| Formula | Space group | Case | Functional | Remark | Highest charge state in which the defect is stable [e] |
|---|---|---|---|---|---|
| monoclinic hafnium oxide | P21/c | carbon–lanthanum defect pair (C_O–La_Hf) | HSE06 | the host may rearrange around C_O–La_Hf(+5); C_O–La_Hf(+5) may not be converged; shallow levels aren't counted | 5 |